DFT results

Q: What does r2SCAN+rVV10 give for HfTaSe4 (hafnium tantalum selenide) (C2/m, monoclinic)?
A: The layer exfoliation energy is 21.4 meV/Å², the exfoliation energy is 81 meV/atom, the E_exf (lower-energy stacking) is 21.6 meV/Å², the monolayer DOS at EF is 0.33 per eV per atom and the monolayer WF is 4.95 eV.

Task: estimate the r2SCAN+rVV10 result for PtGe2Te2S2 (C2/m, monoclinic).
Answer: layer exfoliation energy 22.0 meV/Å², exfoliation energy 67 meV/atom and monolayer E_vac − E_VBM 6.08 eV

Task: estimate the r2SCAN+rVV10 result for NaUCl6 (sodium uranium chloride) (C2/m, monoclinic).
Answer: layer exfoliation energy 10.9 meV/Å², exfoliation energy 57 meV/atom and monolayer E_vac − E_VBM 7.30 eV

Q: What does r2SCAN+rVV10 give for CoTaTe2 (P21/c)?
A: The layer exfoliation energy is 23.4 meV/Å², the exfoliation energy is 72 meV/atom, the monolayer WF is 4.55 eV, the out-of-plane distance between a layer's outermost nuclei is 4.62 Å and the repeat distance per layer in the bulk is 7.47 Å.

Task: estimate the r2SCAN+rVV10 result for NbIrSe4 (niobium iridium selenide) (Pmn2_1, orthorhombic).
Answer: layer exfoliation energy 22.6 meV/Å², exfoliation energy 80 meV/atom and monolayer E_vac − E_VBM 5.35 eV

Q: What does r2SCAN+rVV10 give for PtS2 (platinum sulfide) (R-3m, rhombohedral)?
A: The layer exfoliation energy is 19.4 meV/Å², the exfoliation energy is 70 meV/atom and the E_exf (lower-energy stacking) is 21.5 meV/Å².